Calculated properties

Within DFT (r2SCAN), RbBaFeO3 (space group Cmce) is found to have a magnetic moment of 0.00 μB per formula unit. Within DFT (r2SCAN), AlMo4N5 (space group I-4) is found to have a magnetic moment of 0.00 μB per formula unit. ScB (space group R$\bar{3}$m) was studied in DFT (LDA), where its magnetic moment equals 0.00 μB per formula unit. Al$_3$BaLiN$_4$ (space group I4$_1$/a) was studied in r2SCAN+rVV10, where its magnetic moment equals 0.00 μB per formula unit. Within DFT (r2SCAN), Au$_3$Co$_2$Ta$_3$ (space group P2/m) (remark: the magnetic order is undecided) is found to have a magnetic moment of 2.07 μB per formula unit. AlMnLa$_2$O$_6$ (space group C2/m) was studied in r2SCAN+U, where its magnetic moment equals 0.00 μB per formula unit. AlSrLiSb$_2$ (space group P3m1) was studied in r2SCAN+rVV10, where its magnetic moment equals 0.00 μB per formula unit. Sr3Ga2O6 (space group I4/mmm) was studied in hybrid DFT (HSE06), where its magnetic moment equals 0.00 μB per formula unit. Nb2NO6F (space group Cm) was studied in DFT (r2SCAN), where its magnetic moment equals 0.00 μB per formula unit. Within r2SCAN+rVV10, La$_2$KSe$_3$ (space group P$\bar{3}$m1) is found to have a magnetic moment of 0.00 μB per formula unit. Within r2SCAN+rVV10, Al$_2$Pb$_6$Ge$_6$O$_{21}$ (space group P321) is found to have a magnetic moment of 0.00 μB per formula unit. Within DFT (r2SCAN), TaRuMn2O8 (space group Imm2) (remark: another spin order may be lower) is found to have a magnetic moment of 3.0 μB per formula unit. Within PBEsol+SOC, ZnFe$_2$Sc$_2$ (space group Immm) (remark: another spin order may be lower) is found to have a magnetic moment of 1.84 μB per formula unit. Within HSE06+D3, CdCl$_2$ (space group P4/nmm) is found to have a magnetic moment of 0.00 μB per formula unit. Within r2SCAN+rVV10, GaPrCsPS$_2$ (space group C2/m) (remark: 4f moments left out) is found to have a magnetic moment of 0.00 μB per formula unit. Mn2SeTe (space group P-4m2) was studied in DFT-PBEsol (remark: not the ground state), where its magnetic moment equals 9.68 μB per formula unit. Pt$_3$Co$_3$FeMn (space group P4mm) was studied in optB88-vdW (remark: another spin order may be lower), where its magnetic moment equals 11.13 μB per formula unit. Hf$_2$Ag$_3$NaO$_6$ (space group P6$_3$22) was studied in DFT (r2SCAN), where its magnetic moment equals 0.00 μB per formula unit. Within r2SCANh, orthorhombic Bi3AlO6 (space group Cmc21, No. 36) is found to have a magnetic moment of 0.00 μB per formula unit. nichromite (Cr$_2$NiO$_4$) was studied in rVV10, where its magnetic moment equals 1.00 μB per formula unit. Within DFT (r2SCAN), CrCa$_6$SO$_7$ (space group F$\bar{4}$3m) (remark: another spin order may be lower) is found to have a magnetic moment of 2.00 μB per formula unit. Na8Si7O18 (space group R-3m) was studied in DFT (r2SCAN), where its magnetic moment equals 0.00 μB per formula unit. Nb$_3$Hg$_2$AgO$_{10}$ (space group P3m1) was studied in HSEsol, where its magnetic moment equals 0.00 μB per formula unit. Ga$_2$FeMoGe$_2$ (space group P$\bar{4}$m2) was studied in DFT (LDA) (remark: another spin order may be lower), where its magnetic moment equals 2.00 μB per formula unit.